DFT results

Calculations on Al6WO12 in R-3 with MACE-MPA-0 (machine-learned potential) yield a unit cell volume (hexagonal axes, 57 atoms) of 532.4 Å³ and a volume per atom of 9.340 Å³.